Y2Ir3Ge5 (space group Ibam) by r²SCAN => theoretical density 10.35 g/cc, energy relative to competing phases -2 meV/atom, E_coh 5.68 eV per atom, density of states at the Fermi level 0.34 per eV per atom
SnSb (space group I4mm) by GGA-PBEsol => theoretical density 6.819 g/cc, average nearest-neighbor distance 2.887 Å, lattice parameter a 4.214 Å, unit cell dimension c 6.595 Å, Sb-site bond length averaged over the 5 nearest neighbours 2.984 Å [experimental value: SnSb (B1, Fm-3m): density = 6.94 g/cm³]
Cu2MnFeS4 (space group Cm) by r²SCAN => theoretical density 4.10 g/cc, energy relative to competing phases 32 meV/atom, E_coh 4.03 eV per atom, density of states at the Fermi level 0.54 per eV per atom
SrCu4As2 (space group R-3m) by r²SCAN => theoretical density 6.93 g/cc, energy relative to competing phases 20 meV/atom, E_coh 3.71 eV per atom, density of states at the Fermi level 0.21 per eV per atom